Simulation summary

## HfNa₂Te₃ (C2/m)
r2SCAN+rVV10 results
unit-cell volume: 700.8 Å³
number of formula units Z: 4

## Cu2HgSnS2Se2 (Fmm2)
DFT-r2SCAN results
cell volume V: 734.6 Å³
number of atoms in the cell: 32